Calculated properties

According to r²SCAN, Ca2Pd5Cu5 (Pmmm) has an energy above hull (E_hull) of 16 meV/atom, a cohesive energy Ec of 4.05 eV atom⁻¹, an electronic density of states at the Fermi level N(EF) of 0.32 per eV per atom, an unrenormalized Sommerfeld coefficient γ0 of 9.0 mJ/(mol K²) and a ρ of 7.95 g/cm^3.
At the r²SCAN level, Pt2Mo-type VNi₂ (Immm) shows an energy above hull (E_hull) of 0.0 meV/atom, a cohesive energy Ec of 4.88 eV atom⁻¹, an electronic density of states at the Fermi level N(EF) of 0.82 per eV per atom, an unrenormalized Sommerfeld coefficient γ0 of 5.82 mJ/(mol K²) and a ρ of 8.39 g/cm^3.
At the r²SCAN level, La2IrPt3As4 (P-4m2) shows an energy above hull (E_hull) of 135 meV/atom, a cohesive energy Ec of 5.30 eV atom⁻¹, an electronic density of states at the Fermi level N(EF) of 0.31 per eV per atom, an unrenormalized Sommerfeld coefficient γ0 of 7.2 mJ/(mol K²), a ρ of 11.51 g/cm^3 and an energy of formation including the spin-orbit interaction of -0.935 eV atom⁻¹.
At the r²SCAN level, Ti₂RhZn (P4/mmm) shows an energy above hull (E_hull) of 89 meV/atom, a cohesive energy Ec of 4.55 eV atom⁻¹, an electronic density of states at the Fermi level N(EF) of 0.76 per eV per atom, an unrenormalized Sommerfeld coefficient γ0 of 7.16 mJ/(mol K²) and a ρ of 7.31 g/cm^3.
According to r²SCAN, Eu₃NpO₇ (P1̄) has an energy above hull (E_hull) of 0.0 meV/atom, a cohesive energy Ec of 6.12 eV atom⁻¹, an electronic density of states at the Fermi level N(EF) of 0.90 per eV per atom, an unrenormalized Sommerfeld coefficient γ0 of 23.4 mJ/(mol K²) and a ρ of 8.09 g/cm^3.
According to r²SCAN, FeRhPd₆ (P4/mmm) has an energy above hull (E_hull) of 68 meV/atom, a cohesive energy Ec of 4.38 eV atom⁻¹, an electronic density of states at the Fermi level N(EF) of 0.94 per eV per atom, an unrenormalized Sommerfeld coefficient γ0 of 17.76 mJ/(mol K²) and a ρ of 11.35 g/cm^3.
At the r²SCAN level, Hf₄Cr₄Si₇ (I4/mmm) shows an energy above hull (E_hull) of 16 meV/atom, a cohesive energy Ec of 5.36 eV atom⁻¹, an electronic density of states at the Fermi level N(EF) of 0.49 per eV per atom, an unrenormalized Sommerfeld coefficient γ0 of 17.1 mJ/(mol K²), a ρ of 8.33 g/cm^3 and an energy of formation including the spin-orbit interaction of -0.560 eV atom⁻¹.
At the r²SCAN level, Ag₅Au (Cmmm) shows an energy above hull (E_hull) of 3 meV/atom, a cohesive energy Ec of 3.00 eV atom⁻¹, an electronic density of states at the Fermi level N(EF) of 0.24 per eV per atom, an unrenormalized Sommerfeld coefficient γ0 of 3.42 mJ/(mol K²), a ρ of 11.77 g/cm^3 and an energy of formation including the spin-orbit interaction of -0.037 eV atom⁻¹.